Formula  Space group  Case  Functional  Percentage ratio of third-order to harmonic forces under classical thermal sampling  Percentage share of four-phonon interactions in the scattering of heat-conducting phonons  off-diagonal contribution to lattice thermal conductivity in percent
Mn6SbO12  R-3, #148  at a temperature of 300 K  r2SCAN+U  16  2  28